DFT results

When In2GeTe4 (space group P-1, No. 2) is calculated with r2SCAN+rVV10, the unit cell volume is 462.0 Å³ and the number of formula units Z is 2. When Co2Cu2Ni3 intermetallic (space group Cm, No. 8) is calculated with PBEsol, the volume of the unit cell (Z = 2) is 149.0 Å³. When YMgZr2Ir4 intermetallic (space group R-3m, No. 166) is calculated with r²SCAN, the unit cell volume (hexagonal axes, Z = 3) is 424.1 Å³. We ran vdW-DF-cx on orthorhombic lanthanum indium oxide and found that its volume of the unit cell (20 atoms) is 279.6 Å³. When TiGeN2O (space group Cc, No. 9) is calculated with HSE06, the cell volume (20 atoms) is 306.7 Å³ and the volume per atom is 15.33 Å³. When SnGeSi2O8 (space group C2) is calculated with PET-MAD-S 1.6 (machine-learned potential), the volume of the unit cell is 365.9 Å³ and the number of formula units Z is 2. We ran revPBE on UB4 (uranium tetraboride) (space group P4/mbm, No. 127) and found that its unit cell volume (20 atoms) is 198.6 Å³. When Ti2NbZn (space group I4/mmm) is calculated with r²SCAN, the unit cell volume (8 atoms) is 131.3 Å³ and the volume per atom is 16.41 Å³. When Si31C33 (space group P-43m) is calculated with r²SCAN, the conventional cell volume (64 atoms) is 651.5 Å³ and the volume per atom is 10.18 Å³. When In3ZrSe6 (space group P21/m) is calculated with r2SCAN+rVV10, the volume of the unit cell (20 atoms) is 526.4 Å³. When Ga2SbBr (space group Cm) is calculated with PBE+D3(BJ), the cell volume is 682.2 Å³, the number of atoms in the cell is 24 and the volume per atom is 28.43 Å³. We ran PET-MAD-S 1.6 (machine-learned potential) on TeMoSe6 (space group P4/mmm, No. 123) and found that its cell volume V is 274.2 Å³ and its number of atoms in the cell is 8. We ran r²SCAN on the indium gallium aluminum arsenide In2Ga3AlAs6 (space group P3m1, No. 156) and found that its unit cell volume is 296.0 Å³ and its number of formula units Z is 1. We ran r2SCAN+rVV10 on Ni2Sb2Te5 (space group P3m1, No. 156) and found that its unit-cell volume is 1601 Å³ and its number of atoms in the cell is 63. We ran HSE06 on Ca4Ni4Pb intermetallic (space group C2/m, No. 12) and found that its volume of the unit cell is 393.2 Å³, its number of formula units Z is 2 and its volume per atom is 21.85 Å³. We ran r²SCAN on HfPdPtZn intermetallic (space group I-4m2, No. 119) and found that its unit cell volume is 126.8 Å³ and its number of formula units Z is 2. When Cs2TlIF2 (space group P4/mmm, No. 123) is calculated with r2SCAN+rVV10, the unit-cell volume (6 atoms) is 195.9 Å³ and the volume per atom is 32.65 Å³. When FeCoAl intermetallic (space group P3m1, No. 156) is calculated with LDA, the volume of the conventional unit cell is 64.54 Å³, the number of formula units Z is 2 and the volume per atom is 10.76 Å³. We ran r²SCAN on the calcium indium nitride CaInN (space group P4/nmm, No. 129) and found that its unit cell volume is 109.6 Å³ and its number of atoms in the cell is 6. When the magnesium zirconium niobium oxide MgZrNb2O8 (space group P2, No. 3) is calculated with r²SCAN, the unit-cell volume is 139.6 Å³ and the number of formula units Z is 1. When CsCrCl3 (cesium trichlorochromate(II)) (space group I4/mcm, No. 140) is calculated with r2SCAN+U, the cell volume V is 536.6 Å³ and the number of formula units Z is 4. We ran PBEsol on 21R-carborundum and found that its volume of the conventional unit cell (hexagonal axes, 42 atoms) is 433.9 Å³. We ran HSE06 on Ag4Au4Ge (space group I4/mmm) and found that its unit cell volume is 316.1 Å³ and its number of atoms in the cell is 18. When CdHgSeTe (space group R3m) is calculated with Stillinger-Weber (force field), the cell volume (hexagonal axes) is 368.1 Å³ and the number of formula units Z is 3. We ran PBEsol on Hf2CB (space group P4/nmm, No. 129) and found that its conventional cell volume (Z = 2) is 103.2 Å³. When BN (space group F-43m) is calculated with CHGNet 0.3.0 (machine-learned potential), the cell volume (8 atoms) is 47.53 Å³ and the volume per atom is 5.941 Å³. We ran SevenNet-l3i5 (machine-learned potential) on CoAg2SnTe4 (space group I-42m) (remark: not the ground state) and found that its unit-cell volume (16 atoms) is 502.2 Å³ and its volume per atom is 31.39 Å³. When the copper scandium gallium oxide Cu2ScGaO4 (space group C2/c, No. 15) is calculated with HSE06, the unit cell volume (Z = 4) is 380.2 Å³. When KHO (space group P21, No. 4) is calculated with PBEsol, the volume of the unit cell is 79.14 Å³, the number of atoms in the cell is 6 and the volume per atom is 13.19 Å³. We ran PBEsol on the scandium indium silicide ScInSi2 (space group P-3m1, No. 164) and found that its unit cell volume is 154.5 Å³, its number of atoms in the cell is 8 and its volume per atom is 19.32 Å³. We ran MACE-MPA-0 (machine-learned potential) on InN (space group F-43m) and found that its unit-cell volume is 129.7 Å³, its number of atoms in the cell is 8 and its volume per atom is 16.21 Å³. When AgGePSe (space group R3m) is calculated with HSE06, the unit cell volume (hexagonal axes) is 276.2 Å³ and the number of formula units Z is 3.